Computed values

[PBEsol on HSE06 bands with spin–orbit coupling] wurtzite GaN, p-type conduction: conductivity mass at 300 K (a) = 1.4 m_e, conductivity mass at 300 K (c) = 1.7 m_e